Calculated properties

r2SCAN meta-GGA predicts that tetragonal Sc$_2$FeAuC (#123) has a volume of the unit cell of 77.75 Å³ and a number of atoms in the cell of 5. r2SCAN meta-GGA predicts that orthorhombic Sc$_3$IrSi$_3$ (#62) has a unit-cell volume (Z = 4) of 476.8 Å³ and a volume per atom of 17.03 Å³. r2SCAN+rVV10 predicts that monoclinic Cs$_2$SnS$_{14}$ (#14) has a unit cell volume (Z = 4) of 1874 Å³. DFT (PBEsol) gives tetragonal Hf$_2$PdCu$_3$ (#99) a volume of the conventional unit cell (Z = 1) of 90.87 Å³ and a volume per atom of 15.15 Å³.